First-principles data

Compound  Symmetry  Theory  Remark  Magnetic moment [μB/formula unit]
Nb5N4  I4/m  r²SCAN  -  0.00
LiBaAl3N4  P4_2/m  r2SCAN+rVV10  -  0.00
Pd3Ni  I4/mmm  vdW-DF-cx  -  1.64
NaSn5  P-42_1m  r²SCAN  -  0.00
Mn2Fe3Al4  I4/mmm  r²SCAN  -  1.7
NpCuNO  P4/nmm  rMS-RPBEl  another spin order may be lower  3.0
Ga7AlAs8  F-43m  HSE06+D3  -  0.00
uranium monobismuthide (UBi)  Fm-3m  r²SCAN  another spin order may be lower  2.97
Gd12Ta3NbO28  C2/m  r²SCAN  the magnetic order is undecided  28.00
gallium fluoride (GaF3)  R-3c  r2SCAN+rVV10  -  0.00
Ca6VMo5O24  P-1  r2SCAN+U  the magnetic order is undecided  1.00
AgCo2Ni  Pmm2  PBEsol  another spin order may be lower  4.20